At the r²SCAN+rVV10 level, NiTiTe₂ [P3̄m1] shows a B_0 of 60 GPa.
According to r²SCAN+rVV10 shifted to the HSE06 gap, C₉H₁₃N₅O₅ [P2₁] has a direct absorption onset at α = 1 μm⁻¹ of 3.60 eV, a calculated offset of the absorption onset above the band gap of 0.02 eV, a direct absorption onset at α = 10 μm⁻¹ of 4.22 eV, a 589 nm absorption coefficient due to k-conserving transitions of 0.00 per μm and a theoretical maximum power conversion efficiency of a 0.5 μm thick solar cell from direct absorption of 0.6 %.